## Au7P10I (P-31m, #162), n-type conduction
HSE06 + SOC results
maximum power factor per unit relaxation time (PF/τ) at 300 K: 5.7 ×10¹⁰ W/(m K² s)
maximum power factor per unit relaxation time (PF/τ) at 600 K: 17 ×10¹⁰ W/(m K² s)
maximum power factor per unit relaxation time (PF/τ) at 900 K: 30 ×10¹⁰ W/(m K² s)

## matlockite PbClF, n-type conduction
HSE06 + SOC results
peak thermoelectric power factor per relaxation time at 300 K for a thermopower magnitude of 100 μV/K or more: 3.0 ×10¹⁰ W/(m K² s)

## fluorite-type UN2, n-type conduction
r2SCAN + SOC results
remark: The undoped crystal's own electrons and holes change the coefficient by 10 μV/K or more up to 10¹⁹ per cm³ at 600 K and up to 10²⁰ at 900 K, and the second set's often at heavier doping and lower temperature too. Those values, of which some even have their sign reversed, hang on the gap, and on giving electrons and holes the same relaxation time. r2SCAN usually makes a gap too narrow. HSE06 gives these bands a gap of 1.35 eV
maximum power factor per unit relaxation time (PF/τ) at 300 K: 40 ×10¹⁰ W/(m K² s)
maximum power factor per unit relaxation time (PF/τ) at 600 K: 85 ×10¹⁰ W/(m K² s)
maximum power factor per unit relaxation time (PF/τ) at 900 K: 96 ×10¹⁰ W/(m K² s)

## LiNO3·3H2O (Cmcm), electrons
r2SCAN + SOC results
maximum power factor per unit relaxation time (PF/τ) at 300 K: 6.4 ×10¹⁰ W/(m K² s)
maximum power factor per unit relaxation time (PF/τ) at 600 K: 10 ×10¹⁰ W/(m K² s)
maximum power factor per unit relaxation time (PF/τ) at 900 K: 11 ×10¹⁰ W/(m K² s)

## Ag2CdGeTe3Se (Cm, #8), positive charge carriers (holes)
r2SCAN + SOC results
remark: The undoped crystal's own electrons and holes change the coefficient by 10 μV/K or more up to 10¹⁸ per cm³ at 300 K, up to 10¹⁹ at 600 K and up to 10²⁰ at 900 K, and the second set's often at heavier doping and lower temperature too. Those values, of which some even have their sign reversed, hang on the gap, and on giving electrons and holes the same relaxation time. r2SCAN usually makes a gap too narrow. HSE06 gives these bands a gap of 0.50 eV
peak thermoelectric power factor per relaxation time at 300 K for a thermopower magnitude of 100 μV/K or more: 4.8 ×10¹⁰ W/(m K² s)

## BaVO2(AsO4) (P21/c), electrons
HSE06 + SOC results
remark: The electrons are so heavy that they may hop rather than move in bands, which the calculation assumes
maximum power factor per unit relaxation time (PF/τ) at 300 K: 4.7 ×10¹⁰ W/(m K² s)
maximum power factor per unit relaxation time (PF/τ) at 600 K: 3.4 ×10¹⁰ W/(m K² s)
maximum power factor per unit relaxation time (PF/τ) at 900 K: 2.7 ×10¹⁰ W/(m K² s)

## ordered Mg0.4Hg0.2Zn0.4Se (I-4m2, #119), n-type conduction
r2SCAN + SOC results
maximum power factor per unit relaxation time (PF/τ) at 300 K: 1.5 ×10¹⁰ W/(m K² s)
maximum power factor per unit relaxation time (PF/τ) at 600 K: 4.1 ×10¹⁰ W/(m K² s)
maximum power factor per unit relaxation time (PF/τ) at 900 K: 6.8 ×10¹⁰ W/(m K² s)

## Y2GeTaN5 (Cmc21, #36), positive charge carriers (holes)
r2SCAN + SOC results
remark: The undoped crystal's own electrons and holes change the coefficient by 10 μV/K or more up to 10¹⁸ per cm³ at 600 K and up to 10¹⁹ at 900 K, and the second set's often at heavier doping and lower temperature too. Those values, of which some even have their sign reversed, hang on the gap, and on giving electrons and holes the same relaxation time. r2SCAN usually makes a gap too narrow. HSE06 gives these bands a gap of 1.14 eV
maximum power factor per unit relaxation time (PF/τ) at 300 K: 5.7 ×10¹⁰ W/(m K² s)
maximum power factor per unit relaxation time (PF/τ) at 600 K: 16 ×10¹⁰ W/(m K² s)
maximum power factor per unit relaxation time (PF/τ) at 900 K: 24 ×10¹⁰ W/(m K² s)

## Sb3O4Cl (P2/c, #13), n-type conduction
r2SCAN + SOC results
maximum power factor per unit relaxation time (PF/τ) at 300 K: 8.4 ×10¹⁰ W/(m K² s)
maximum power factor per unit relaxation time (PF/τ) at 600 K: 22 ×10¹⁰ W/(m K² s)
maximum power factor per unit relaxation time (PF/τ) at 900 K: 32 ×10¹⁰ W/(m K² s)

## LaPO4 (P6222, #180), n-type conduction
r2SCAN + SOC results
remark: The electrons are so heavy that they may hop rather than move in bands, which the calculation assumes
maximum power factor per unit relaxation time (PF/τ) at 300 K: 0.87 ×10¹⁰ W/(m K² s)
maximum power factor per unit relaxation time (PF/τ) at 600 K: 0.75 ×10¹⁰ W/(m K² s)
maximum power factor per unit relaxation time (PF/τ) at 900 K: 0.65 ×10¹⁰ W/(m K² s)

## BaCa2PdO5 (Immm, #71), n-type conduction
r2SCAN + SOC results
remark: The undoped crystal's own electrons and holes change the coefficient by 10 μV/K or more up to 10²⁰ per cm³ at 300 K, up to 10²⁰ at 600 K and up to 10²⁰ at 900 K, and the second set's often at heavier doping and lower temperature too. Those values hang on the overlap, and on giving electrons and holes the same relaxation time. r2SCAN can close a real gap. HSE06 gives these bands a gap of 1.29 eV
peak thermoelectric power factor per relaxation time at 300 K for a thermopower magnitude of 100 μV/K or more: 29 ×10¹⁰ W/(m K² s)

## ZnSnAs2 (P-4m2, #115), positive charge carriers (holes)
r2SCAN + SOC results
remark: The undoped crystal's own electrons and holes change the coefficient by 10 μV/K or more up to 10¹⁸ per cm³ at 300 K, up to 10¹⁹ at 600 K and up to 10²⁰ at 900 K, and the second set's often at heavier doping and lower temperature too. Those values, of which some even have their sign reversed, hang on the gap, and on giving electrons and holes the same relaxation time. r2SCAN usually makes a gap too narrow. HSE06 gives these bands a gap of 0.42 eV
maximum power factor per unit relaxation time (PF/τ) at 300 K: 8.1 ×10¹⁰ W/(m K² s)
maximum power factor per unit relaxation time (PF/τ) at 600 K: 29 ×10¹⁰ W/(m K² s)
maximum power factor per unit relaxation time (PF/τ) at 900 K: 58 ×10¹⁰ W/(m K² s)